Simulation summary

Crystal & Space group & Case & Functional & Remark & Result \\
\hline
bismuth selenide chloride & Pnma, orthorhombic & - & r²SCAN+rVV10 shifted to the HSE06 gap & - & RI at 589 nm (along a) 3.12; refractive index nb at 589 nm 3.43; c-axis refractive index at 589 nm 3.14 \\
ordered AlSb0.75As0.25 & P-43m, cubic & vacancy on the antimony sublattice, under the most favorable growth conditions for the defect & r²SCAN+rVV10 with HSE06 band edges & further charges may be stable & defect formation energy at mid-gap 2.96 eV \\
Li2HgI4 & I-42m & - & r²SCAN+rVV10 & - & calculated lowest direct bandgap including spin-orbit interaction 2.11 eV \\
Bi2Cu2ScO4S2 & I4/mmm & - & r²SCAN+rVV10 & - & ωp 1.77 eV; root-mean-square Fermi velocity 2.85 ×10⁵ m/s; figure of merit ρ0λ 46.2 ×10⁻¹⁶ Ω m²; lowest Drude plasma frequency 0.50 eV; ωp,max 2.13 eV; product of bulk resistivity and mean free path (ρ0λ) along the optimal axis 32.0 ×10⁻¹⁶ Ω m² \\